First-principles data

Q: What does LDA give for B2 Co2 Pt5 in #164?
A: The cell volume V is 110.3 Å³, the number of formula units Z is 1 and the volume per atom is 12.26 Å³.

Task: estimate the PET-OMat-S (machine-learned potential) result for Cu2 Pt1 Rh1 Te8 in #12.
Answer: conventional cell volume (Z = 2) 612.3 Å³

Task: estimate the r2SCAN result for Ge1 Sc2 Te4 in #12.
Answer: unit cell volume 421.3 Å³, number of atoms in the cell 14 and volume per atom 30.09 Å³

Task: estimate the r2SCAN result for H4 K2 Zn1 in #62.
Answer: volume of the unit cell (Z = 4) 453.3 Å³

Task: estimate the PBEsol result for Cs1 F6 K1 Rh1 in #156.
Answer: unit cell volume 156.1 Å³ and number of formula units Z 1

Task: estimate the PBE+D3 result for As1 In4 P1 Sb2 in #6.
Answer: unit cell volume (8 atoms) 252.7 Å³

Task: estimate the r2SCAN result for Br5 Cl1 Rb6 in #12.
Answer: volume of the conventional unit cell 826.0 Å³, number of atoms in the cell 24 and volume per atom 34.42 Å³

Q: What does r2SCANh give for Ag1 B1 S4 Zn2 in #121?
A: The cell volume V (Z = 2) is 285.9 Å³.